First-principles data

## tetragonal Co3Cl in I4/mmm, tetragonal
PBE results
cell volume: 260.0 Å³
number of formula units Z: 4